Crystal & Space group & System & Theory & Calculated electronic band gap [eV] \\
\hline
Cs6OTeBr2 & R3 & - & r2SCAN+rVV10 & 1.9 \\
BePdF6 & R-3 & biaxial ε∥ = -2.4%, (0001) plane & HSE06@PBE & 3.7 \\
dicopper sulfate & Fddd & - & HSE06 hybrid DFT & 3.0 \\
SrHgF4 & I4_1/amd & - & HSE06 hybrid DFT & 4.4 \\
Ra3BaAs2 & P-3m1 & - & r2SCAN meta-GGA & 0.0 \\
ZnCdSn2O6 & R3 & - & HSE06@PBE & 2.9 \\
SrCaTiSnO6 & Pmmm & - & LDA+U & 2.9 \\
kyawthuite (bismuth antimonate) & C2/c & - & HSE06 hybrid DFT & 4.3 \\